| crystal | symmetry | system | theory | calculated VBM–CBM gap [eV] |
|---|---|---|---|---|
| CdPb₂S₂Se | Imm2 | +1.5% shear, axes [001] and [100] | evGW0@r2SCAN | 1.14 |
| Pd-Cu-Sn compound Pd₂CuSn₄ | R3̄m | +3.6% shear, axes [0001] and [11̄00] | PBEsol | 0.00 |